DFT results

Task: estimate the r2SCAN+rVV10 result for bismuth orthoborate in C2, No. 5.
Answer: volume of the unit cell (Z = 4) 255.4 Å³

Task: estimate the DFT-PBEsol result for Sr2Cu2Zn in C2/m.
Answer: cell volume V (10 atoms) 235.1 Å³ and volume per atom 23.51 Å³

Task: estimate the DFT-PBEsol result for BaCaNI in Pmm2, No. 25.
Answer: conventional cell volume 129.8 Å³, number of formula units Z 1 and volume per atom 32.46 Å³

Task: estimate the DFT-r2SCAN result for LaAg2 in Imma.
Answer: volume of the conventional unit cell 293.0 Å³, number of atoms in the cell 12 and volume per atom 24.42 Å³

Task: estimate the MACE-MPA-0 (machine-learned potential) result for Fe4Co6AlGa in C2/m.
Answer: unit cell volume (24 atoms) 281.5 Å³

Q: What does DFT-PBEsol give for SrPbBiTaO$_6$ in Cm, No. 8?
A: The conventional cell volume is 330.8 Å³ and the number of formula units Z is 2.

Task: estimate the DFT-r2SCAN result for GdNi2Cd in Pmma.
Answer: cell volume V (8 atoms) 141.0 Å³

Q: What does DFT-r2SCAN give for TaNb$_{14}$Pt in Cmmm, No. 65?
A: The volume of the unit cell is 567.4 Å³, the number of formula units Z is 2 and the volume per atom is 17.73 Å³.

Q: What does DFT-r2SCAN give for Pt$_9$Cu$_2$In in P4/mmm, No. 123?
A: The unit-cell volume (12 atoms) is 180.2 Å³ and the volume per atom is 15.02 Å³.

Task: estimate the DFT-r2SCAN result for BaCaSi4 in P-3m1.
Answer: unit-cell volume (6 atoms) 140.1 Å³

Task: estimate the HSE06+D3 result for AlIn$_4$GaSe$_6$ in Cm, No. 8.
Answer: cell volume 681.8 Å³ and number of atoms in the cell 24

Q: What does DFT-PBE give for silver tantalate in Cmcm, No. 63?
A: The unit cell volume is 355.8 Å³ and the number of formula units Z is 4.